Computed values

Crystal; Symmetry; Functional; Result
AgCuZnSnTe4; I-4; r2SCAN+rVV10; "cell volume 479.2 Å³; number of formula units Z 2"
GeSe2; P3121; SevenNet-0 (machine-learned potential); unit-cell volume (Z = 3) 254.3 Å³